{"compound": "Hg2Ge2Sb3P", "space_group": "C2", "method": "r2SCAN+rVV10", "volume of the unit cell [Å³]": 456.3, "number of formula units Z": 2}
{"compound": "Zr2SiSeS", "space_group": "P4/nmm", "method": "r²SCAN", "volume of the unit cell (Z = 2) [Å³]": 190.3}
{"compound": "K2SnCl6 (potassium chlorostannate)", "space_group": "P2_1/c", "method": "GGA-PBE", "volume of the unit cell [Å³]": 554.3, "number of atoms in the cell": 18}
{"compound": "NbNi2Si3", "space_group": "P-4m2", "method": "GGA-PBEsol", "volume of the unit cell (6 atoms) [Å³]": 84.38, "volume per atom [Å³]": 14.06}
{"compound": "Tb2TiAl9", "space_group": "P4/mmm", "method": "r²SCAN", "volume of the unit cell [Å³]": 214.3, "number of formula units Z": 1}
{"compound": "Cu5Ga2Al3O10", "space_group": "R-3m", "method": "r²SCAN", "volume of the unit cell (hexagonal axes) [Å³]": 617.4, "number of formula units Z": 3}
{"compound": "BaSrCu4O6", "space_group": "C2/m", "method": "HSE", "volume of the unit cell [Å³]": 340.1, "number of formula units Z": 2, "volume per atom [Å³]": 14.17}
{"compound": "rock-salt vanadium(II) oxide", "space_group": "Fm-3m", "method": "r²SCAN", "volume of the unit cell (8 atoms) [Å³]": 72.67}
{"compound": "Mn2Fe3Al4", "space_group": "P1", "method": "r²SCAN", "volume of the unit cell [Å³]": 237.2, "number of atoms in the cell": 18}
{"compound": "HfTe4", "space_group": "P4/mcc", "method": "r2SCAN+rVV10", "volume of the unit cell (10 atoms) [Å³]": 313.0}
{"compound": "Ga2S2Se", "space_group": "R-3m", "method": "r2SCAN+D3(BJ)", "volume of the unit cell (hexagonal axes) [Å³]": 294.6, "number of atoms in the cell": 15}
{"compound": "B2 IrAl", "method": "DFT-LDA", "volume of the unit cell (Z = 1) [Å³]": 26.24}
{"compound": "B27 iron monoboride", "method": "GGA-PBE", "volume of the unit cell [Å³]": 63.60, "number of atoms in the cell": 8}
{"compound": "TlGa3AlSb5", "space_group": "R3m", "method": "PET-MAD-S 1.6+D3(BJ) (machine-learned potential)", "volume of the unit cell (hexagonal axes) [Å³]": 904.4, "number of formula units Z": 3}
{"compound": "Au2ZnGa3", "space_group": "P-4m2", "method": "GGA-PBEsol", "volume of the unit cell [Å³]": 110.8, "number of atoms in the cell": 6}
{"compound": "Cu8Ru", "space_group": "I4/mmm", "method": "DFT-LDA", "volume of the unit cell [Å³]": 203.4, "number of atoms in the cell": 18}
{"compound": "ordered Cd0.25Hg0.75Te", "space_group": "Amm2", "method": "Stillinger-Weber (force field)", "volume of the unit cell (16 atoms) [Å³]": 583.2}
{"compound": "Ti4NO", "space_group": "P2/m", "method": "HSE", "volume of the unit cell [Å³]": 72.02, "number of formula units Z": 1}
{"compound": "Bi2SbTe4", "space_group": "Imma", "method": "DFT-LDA", "volume of the unit cell [Å³]": 946.1, "number of atoms in the cell": 28, "volume per atom [Å³]": 33.79}
{"compound": "Pb4ZnS5", "space_group": "I4", "method": "r2SCAN+rVV10+SOC", "volume of the unit cell [Å³]": 489.4, "number of atoms in the cell": 20}
{"compound": "SiSe2 (silicon(IV) selenide)", "space_group": "P4_2/mnm", "method": "GGA-PBEsol", "volume of the unit cell (Z = 2) [Å³]": 126.1}
{"compound": "SmHoY2N4", "space_group": "P2/m", "method": "r²SCAN", "volume of the unit cell (Z = 1) [Å³]": 119.5, "volume per atom [Å³]": 14.94}
{"compound": "Na2Ni2CS", "space_group": "P4mm", "method": "DFT-LDA", "volume of the unit cell [Å³]": 95.97, "number of formula units Z": 1}
{"compound": "K2Si2O5", "space_group": "P63", "method": "r2SCAN+rVV10", "volume of the unit cell (Z = 2) [Å³]": 298.6}
{"compound": "RbInTe2", "space_group": "I4/mcm", "method": "DFT-LDA", "volume of the unit cell (16 atoms) [Å³]": 538.2}
{"compound": "SrPbHf2O6", "space_group": "Imm2", "method": "MACE-MPA-0 (machine-learned potential)", "volume of the unit cell [Å³]": 282.1, "number of formula units Z": 2}
{"compound": "Ti3TaO8", "space_group": "P1", "method": "r2SCAN+U", "volume of the unit cell [Å³]": 129.1, "number of formula units Z": 1}
{"compound": "CuAgGa2S2Se2", "space_group": "P1", "method": "r²SCAN", "volume of the unit cell [Å³]": 172.7, "number of formula units Z": 1}
{"compound": "YInSe2", "space_group": "R3m", "method": "r²SCAN", "volume of the unit cell (hexagonal axes, 12 atoms) [Å³]": 346.1}
{"compound": "Li2AlBS4", "space_group": "I-4", "method": "optB86b-vdW", "volume of the unit cell (Z = 2) [Å³]": 276.5}
{"compound": "WMoSi4", "space_group": "P2", "method": "PET-OMAD-S (machine-learned potential)", "volume of the unit cell [Å³]": 238.7, "number of formula units Z": 3}
{"compound": "K4SeS", "space_group": "P4/mmm", "method": "r²SCAN", "volume of the unit cell (6 atoms) [Å³]": 214.7}